DFT results

| formula | space group | theory | ΔH_f [eV atom⁻¹] |
|---|---|---|---|
| BaGaAlS4 | P4/nbm | PET-OMat-S (machine-learned potential) | -1.3 |